Simulation summary

GaSe:Cd (N_Cd = 10^18.1 cm⁻³, T_growth = 900 °C, anion share = 1) by VASP (PBEsol with hybrid band edges) → log₁₀ of the hole density in cm⁻³ 16.64, log₁₀(compensating charge density/cm⁻³) 17.51, chemical potential excess over saturation 0.0650 eV